Q: What does r2SCAN+rVV10 with HSE06 band edges give for the point defect S_Zn in orthorhombic ordered ZnTe0.8S0.2 in Imm2 (on the 2a site, fractional coordinates 0, 0, 0) (remark: further charges may be stable)?
A: The zero phonon line (hole capture at charge -1) is 1.10 eV, the relaxation energy (hole capture at charge -1) is 0.81 eV, the mean phonon energy (hole capture at charge -1) is 18 meV, the lower bound on the Huang Rhys factor (hole capture at charge -1) is 45.6 and the classical barrier to nonradiative capture (hole capture at charge -1) is 0.02 eV.

Q: What does r2SCAN with HSE06 band edges give for the point defect V_Y in tetragonal Y2Hf2O5Se2 in I4/mmm (growth conditions giving the lowest defect formation energy)?
A: The formation energy with Fermi level in mid gap is 0.23 eV.

Task: estimate the r2SCAN meta-GGA result for trigonal PbPtCrO6 in P-31c.
Answer: volume 11.6 Å³ per atom

Q: What does r2SCAN+rVV10 shifted to the HSE06 gap give for orthorhombic BaSrOTe in Cmcm?
A: The onset of direct absorption at 1 per μm is 3.23 eV, the calculated onset above band gap is 0.28 eV, the onset of direct absorption at 10 per μm is 3.70 eV, the direct absorption at 589 nm is 0.00 per μm and the efficiency of an ideal solar cell 0.5 μm thick by direct absorption is 2.4 %.